First-principles data

[rMS-RPBEl] In4GaAlN3As3 (Cm), 10 GPa: calculated band gap = 0.00 eV
[r²SCAN+rVV10] C12H30Cl3CoN6 (R-3): calculated band gap = 2.62 eV
[HSE06] InPbTeF (P4/nmm): calculated band gap = 0.00 eV
[vdW-DF-cx] Al2TeS2 (Cc): calculated band gap = 1.29 eV
[r²SCAN+D3(BJ)] AsSBr (P21/m), sheet, 3 layers: calculated band gap = 1.53 eV; vs experimental value: bulk AsSBr (phase not stated): optical gap 2.67 eV (absorption edge)
[r²SCAN] Al2GaAs3 (R3), constrained to the Al2GaP3 lattice: calculated band gap = 1.71 eV
[an optimally tuned hybrid with spin-orbit coupling] TlCaPO4·6H2O (Pmn21): calculated band gap = 7.35 eV
[r²SCAN-L] Ta3Te (Pm-3n): calculated band gap = 0.00 eV
[HSE06] FrK2Cu3As2 (R-3m): calculated band gap = 1.82 eV
[HSE06] BaCuB2O5 (C2): calculated band gap = 3.88 eV
[HSE06] VCuGa2 (P4/mmm): calculated band gap = 0.00 eV
[HSE06] YBi2OsO7 (Amm2): calculated band gap = 1.76 eV